Computed values

formula	symmetry	method	result
hexagonal GaPt2Sc	P63/mmc	DFT-r2SCAN	interband part of Im ε(ω) at a photon energy of 0.5 eV 63; interband part of Im ε(ω) at a photon energy of 0.75 eV 45; interband part of Im ε(ω) at a photon energy of 1 eV 35; interband part of Im ε(ω) at a photon energy of 1.25 eV 15; interband part of Im ε(ω) at a photon energy of 1.5 eV 13; interband part of Im ε(ω) at a photon energy of 2 eV 15
cubic AuCu4Ho	F-43m	DFT-r2SCAN	interband part of Im ε(ω) at a photon energy of 0.5 eV 165; interband part of Im ε(ω) at a photon energy of 0.75 eV 54; interband part of Im ε(ω) at a photon energy of 1 eV 20; interband part of Im ε(ω) at a photon energy of 1.25 eV 7.6; interband part of Im ε(ω) at a photon energy of 1.5 eV 7.4; interband part of Im ε(ω) at a photon energy of 2 eV 12
Y6CSe2S3	C2/m	DFT-r2SCAN	interband part of Im ε(ω) at a photon energy of 0.5 eV 59; interband part of Im ε(ω) at a photon energy of 0.75 eV 25; interband part of Im ε(ω) at a photon energy of 1 eV 18; interband part of Im ε(ω) at a photon energy of 1.25 eV 15; interband part of Im ε(ω) at a photon energy of 1.5 eV 6.8; interband part of Im ε(ω) at a photon energy of 2 eV 3.1
Ca2Ni2Ir	C2/c	DFT-r2SCAN	interband part of Im ε(ω) at a photon energy of 3 eV 11; interband part of Im ε(ω) at a photon energy of 5 eV 4.7
tetragonal Pd2Te	I4/mmm	DFT-r2SCAN	interband part of Im ε(ω) at a photon energy of 0.5 eV 23; interband part of Im ε(ω) at a photon energy of 0.75 eV 19; interband part of Im ε(ω) at a photon energy of 1 eV 9.8; interband part of Im ε(ω) at a photon energy of 1.25 eV 6.4; interband part of Im ε(ω) at a photon energy of 1.5 eV 13; interband part of Im ε(ω) at a photon energy of 2 eV 21
rhombohedral Al2Pd3Zn2	R-3m	DFT-r2SCAN	interband part of Im ε(ω) at a photon energy of 0.5 eV 32; interband part of Im ε(ω) at a photon energy of 0.75 eV 20; interband part of Im ε(ω) at a photon energy of 1 eV 24; interband part of Im ε(ω) at a photon energy of 1.25 eV 43; interband part of Im ε(ω) at a photon energy of 1.5 eV 28; interband part of Im ε(ω) at a photon energy of 2 eV 11
La2Rh3PdIn2	P3m1	DFT-r2SCAN	interband part of Im ε(ω) at a photon energy of 3 eV 11; interband part of Im ε(ω) at a photon energy of 5 eV 7.3
orthorhombic Cu4Er3Sn4	Immm	DFT-r2SCAN	interband part of Im ε(ω) at a photon energy of 0.5 eV 33; interband part of Im ε(ω) at a photon energy of 0.75 eV 23; interband part of Im ε(ω) at a photon energy of 1 eV 18; interband part of Im ε(ω) at a photon energy of 1.25 eV 16; interband part of Im ε(ω) at a photon energy of 1.5 eV 23; interband part of Im ε(ω) at a photon energy of 2 eV 17
tetragonal LaOPRh	P4/nmm	DFT-r2SCAN	interband part of Im ε(ω) at a photon energy of 0.5 eV 7.2; interband part of Im ε(ω) at a photon energy of 0.75 eV 7.4; interband part of Im ε(ω) at a photon energy of 1 eV 7.2; interband part of Im ε(ω) at a photon energy of 1.25 eV 3.3; interband part of Im ε(ω) at a photon energy of 1.5 eV 1.9; interband part of Im ε(ω) at a photon energy of 2 eV 6.2
monoclinic Mg7Sc3	C2/m	DFT-r2SCAN	interband part of Im ε(ω) at a photon energy of 3 eV 8.3; interband part of Im ε(ω) at a photon energy of 5 eV 5.0
tetragonal BaGeRh2Sn	I4mm	DFT-r2SCAN	interband part of Im ε(ω) at a photon energy of 3 eV 11; interband part of Im ε(ω) at a photon energy of 5 eV 5.6
tetragonal CuYZr	P4/nmm	DFT-r2SCAN	interband part of Im ε(ω) at a photon energy of 0.5 eV 62; interband part of Im ε(ω) at a photon energy of 0.75 eV 34; interband part of Im ε(ω) at a photon energy of 1 eV 26; interband part of Im ε(ω) at a photon energy of 1.25 eV 28; interband part of Im ε(ω) at a photon energy of 1.5 eV 28; interband part of Im ε(ω) at a photon energy of 2 eV 20
orthorhombic InNSr2	Cmcm	r²SCAN+rVV10	interband part of Im ε(ω) at a photon energy of 3 eV 8.7; interband part of Im ε(ω) at a photon energy of 5 eV 3.3
tetragonal Cu3Ge4RhY2	P-4m2	DFT-r2SCAN	interband part of Im ε(ω) at a photon energy of 0.5 eV 62; interband part of Im ε(ω) at a photon energy of 0.75 eV 45; interband part of Im ε(ω) at a photon energy of 1 eV 30; interband part of Im ε(ω) at a photon energy of 1.25 eV 23; interband part of Im ε(ω) at a photon energy of 1.5 eV 19; interband part of Im ε(ω) at a photon energy of 2 eV 15
hexagonal Au2Ga2GdZr	P-6m2	DFT-r2SCAN	interband part of Im ε(ω) at a photon energy of 3 eV 15; interband part of Im ε(ω) at a photon energy of 5 eV 9.2
rhombohedral AuSc2Se	R-3m	DFT-r2SCAN	interband part of Im ε(ω) at a photon energy of 0.5 eV 27; interband part of Im ε(ω) at a photon energy of 0.75 eV 24; interband part of Im ε(ω) at a photon energy of 1 eV 26; interband part of Im ε(ω) at a photon energy of 1.25 eV 19; interband part of Im ε(ω) at a photon energy of 1.5 eV 14; interband part of Im ε(ω) at a photon energy of 2 eV 16
tetragonal OSc2TiZr	P4/mmm	DFT-r2SCAN	interband part of Im ε(ω) at a photon energy of 3 eV 12; interband part of Im ε(ω) at a photon energy of 5 eV 6.1
hexagonal Al3Au2Y	P6/mmm	DFT-r2SCAN	interband part of Im ε(ω) at a photon energy of 0.5 eV 35; interband part of Im ε(ω) at a photon energy of 0.75 eV 42; interband part of Im ε(ω) at a photon energy of 1 eV 39; interband part of Im ε(ω) at a photon energy of 1.25 eV 31; interband part of Im ε(ω) at a photon energy of 1.5 eV 25; interband part of Im ε(ω) at a photon energy of 2 eV 20
trigonal Ba2In6Pt	P-3m1	DFT-r2SCAN	interband part of Im ε(ω) at a photon energy of 0.5 eV 95; interband part of Im ε(ω) at a photon energy of 0.75 eV 56; interband part of Im ε(ω) at a photon energy of 1 eV 49; interband part of Im ε(ω) at a photon energy of 1.25 eV 29; interband part of Im ε(ω) at a photon energy of 1.5 eV 27; interband part of Im ε(ω) at a photon energy of 2 eV 19
orthorhombic Co5Zn3	Cmmm	DFT-r2SCAN	interband part of Im ε(ω) at a photon energy of 0.5 eV 81; interband part of Im ε(ω) at a photon energy of 0.75 eV 60; interband part of Im ε(ω) at a photon energy of 1 eV 41; interband part of Im ε(ω) at a photon energy of 1.25 eV 30; interband part of Im ε(ω) at a photon energy of 1.5 eV 24; interband part of Im ε(ω) at a photon energy of 2 eV 18
tetragonal In3Pd12Sb	P4/mmm	DFT-r2SCAN	interband part of Im ε(ω) at a photon energy of 3 eV 11; interband part of Im ε(ω) at a photon energy of 5 eV 5.4
cubic Au2COSc6	Fm-3m	DFT-r2SCAN	interband part of Im ε(ω) at a photon energy of 3 eV 9.9; interband part of Im ε(ω) at a photon energy of 5 eV 6.5
hexagonal Ca2PtSi3	P6/mmm	DFT-r2SCAN	interband part of Im ε(ω) at a photon energy of 3 eV 13; interband part of Im ε(ω) at a photon energy of 5 eV 5.5
CeRh2Si2	I4/mmm	DFT-r2SCAN	interband part of Im ε(ω) at a photon energy of 3 eV 12; interband part of Im ε(ω) at a photon energy of 5 eV 7.8